Simulation summary

Within PBEsol+DMFT, Cu$_{3}$Sr$_{2}$O$_{5}$ (Cmmm, #65) (-0.8% uniaxial deformation along [100]) is found to have an electronic specific heat coefficient of 9.90 mJ/(mol K²).